{"formula": "NdSiS3", "sg": "#14", "xc": "r²SCAN+rVV10", "remark": "4f moments left out", "magnetic moment per formula unit [μB]": 0.00}
{"formula": "Mn7InN2", "sg": "#123", "xc": "SOGGA", "remark": "doubtful", "net magnetic moment [μB per formula unit]": 0.52}
{"formula": "Mn3Se2S", "sg": "P-62m", "xc": "r²SCAN+rVV10", "net moment [μB/formula unit]": 0.00}
{"formula": "Cr3BN", "sg": "#63", "xc": "r²SCAN", "net moment per formula unit [μB]": 0.00}
{"formula": "CsLaW2O8", "sg": "P4/nnc", "xc": "r²SCAN", "total spin moment per formula unit [μB]": 0.00}
{"formula": "Na2USiO6", "sg": "#2", "xc": "r²SCAN", "total spin moment per formula unit [μB]": 0.00}
{"formula": "CdBeSi2N4", "sg": "I-4", "xc": "r²SCAN", "total magnetic moment [μB per formula unit]": 0.00}
{"formula": "Ni3S2", "sg": "#155", "xc": "r²SCAN", "total magnetization [μB per formula unit]": 0.00}
{"formula": "LaSbFe2O6", "sg": "#146", "xc": "rSCAN", "remark": "another spin order may be lower", "magnetic moment [μB per formula unit]": 6.84}
{"formula": "rutile OsO2", "xc": "r²SCAN0", "remark": "in its own antiferromagnetic order", "magnetic moment [μB/formula unit]": 0.00}
{"formula": "Pr3Re2O10", "sg": "#12", "xc": "r²SCAN+rVV10", "remark": "4f moments left out", "total spin moment [μB/formula unit]": 0.00}
{"formula": "NaCl-type NpTe", "xc": "r²SCAN", "remark": "other calculations of this phase find no net moment", "total spin moment [μB/formula unit]": 4.59}